Compound; Space group; Theory; Energy above the hull (EAH) [meV per atom]; Atomization energy per atom [eV atom⁻¹]; Density of states at the Fermi energy [per eV per atom]; Unenhanced Sommerfeld coefficient γ [mJ/(mol K²)]; Density [g/cm^3]; Formation energy with SOC [eV atom⁻¹]
Cs3Pa4O12; Im-3m; r2SCAN; 91; 6.47; 0.30; 13.3; 7.45; -3.267